DFT results

| compound | symmetry | functional | remark | result | experimental value |
|---|---|---|---|---|---|
| PbF2 | Fm-3m | OFR2 | - | c$_{33}$ 114 GPa; c$_{44}$ 21.4 GPa; c$_{66}$ 21.4 GPa | C44 24.54 GPa (fluorite, single crystal) |
| Ru$_{8}$Si | I4/mmm, #139 | DFT (PBEsol) | - | c$_{33}$ 496.3 GPa; c$_{44}$ 178.5 GPa; Poisson's ratio (Voigt–Reuss–Hill average) 0.292; polycrystalline longitudinal elastic wave velocity v$_{l}$ 6.640 km/s; aggregate shear-wave velocity V$_{S}$ 3.596 km/s; elastic-constant Debye temperature T$_{D}$ 504.1 K | - |
| Mg$_{10}$Si$_{3}$O$_{14}$(OH)$_{4}$ | Pnn2, #34 | r²SCAN+D3 | - | c$_{33}$ 300 GPa; c$_{44}$ 96.6 GPa; c$_{66}$ 96.7 GPa | - |
| B2 NiAl | - | PBE0 | - | c$_{33}$ 249 GPa; c$_{44}$ 120 GPa; c$_{66}$ 120 GPa | C44 116.8 GPa (single crystal) |
| zinc-blende HgSe | - | rev-vdW-DF2 | - | c$_{33}$ 54.0 GPa; c$_{44}$ 18.9 GPa; c$_{66}$ 18.9 GPa | C44 22 GPa (single crystal, 298 K) |
| Mo6IrAl | P4/mmm | DFT (PBEsol) | - | c$_{33}$ 299.8 GPa; c$_{44}$ 149.8 GPa; Poisson's ratio (Voigt–Reuss–Hill average) 0.354; polycrystalline longitudinal elastic wave velocity v$_{l}$ 5.878 km/s; aggregate shear-wave velocity V$_{S}$ 2.795 km/s; elastic-constant Debye temperature T$_{D}$ 379.7 K | - |
| VHfWC3 | P-3m1 | DFT (PBEsol) | - | c$_{33}$ 563.6 GPa; c$_{44}$ 247.5 GPa; Poisson's ratio (Voigt–Reuss–Hill average) 0.222; polycrystalline longitudinal elastic wave velocity v$_{l}$ 7.073 km/s; aggregate shear-wave velocity V$_{S}$ 4.228 km/s; elastic-constant Debye temperature T$_{D}$ 639.5 K | - |
| Ba$_{3}$La$_{2}$Y$_{2}$O$_{9}$ | R3, #146 | DFT (PBEsol) | - | c$_{33}$ 187.6 GPa; c$_{44}$ 33.48 GPa; highest zone-center phonon frequency of the computed cell 620.5 cm-1; energy of mixing ΔE$_{mix}$ (reference states: Ba$_{3}$Y$_{4}$O$_{9}$ and Ba$_{3}$La$_{4}$O$_{9}$, both in space group R3) -6.871 meV per atom; Poisson's ratio (Voigt–Reuss–Hill average) 0.323; polycrystalline longitudinal elastic wave velocity v$_{l}$ 5.150 km/s | - |
| Ti$_{3}$Mo$_{3}$RhCu | R3, #146 | DFT (PBEsol) | - | c$_{33}$ 290.1 GPa; c$_{44}$ 112.2 GPa; Poisson's ratio (Voigt–Reuss–Hill average) 0.312; polycrystalline longitudinal elastic wave velocity v$_{l}$ 6.209 km/s; aggregate shear-wave velocity V$_{S}$ 3.246 km/s; elastic-constant Debye temperature T$_{D}$ 441.0 K | - |
| Na$_{3}$Li(SO$_{4}$)$_{2}$·6H$_{2}$O | R3c, #161 | RPBE | - | c$_{33}$ 42.3 GPa; c$_{44}$ 10.5 GPa; c$_{66}$ 10.9 GPa | - |
| Ca$_{6}$MgCd$_{3}$Ga$_{2}$ | I4mm, #107 | DFT (PBEsol) | - | c$_{33}$ 51.17 GPa; c$_{44}$ 36.48 GPa; Poisson's ratio (Voigt–Reuss–Hill average) 0.221; polycrystalline longitudinal elastic wave velocity v$_{l}$ 4.171 km/s; aggregate shear-wave velocity V$_{S}$ 2.497 km/s; elastic-constant Debye temperature T$_{D}$ 277.2 K | - |
| HfRh$_{4}$Ag$_{2}$Si | P4/mmm, #123 | HSE06 hybrid DFT | doubtful | c$_{33}$ 248.4 GPa | - |